formula & space group & theory & smallest eigenvalue of the electron effective-mass tensor [m0] & largest eigenvalue of the electron effective-mass tensor [m0] & n-type DOS effective mass [m0] & N$_C$ (300 K) [cm⁻³] & effective hole mass [m0] & smallest principal hole effective mass [m0] \\
\hline
Ba2Zn2F9 & Pnma & hybrid DFT (HSE06) & 1.4 & 5.5 & 1.3 & 3.7e+19 & 4.9 & 2.0 \\